r2SCAN gives Sn2Nb2O7 (tin niobium oxide) in No. 227 a mean atomic volume of 13.6 Å3/atom.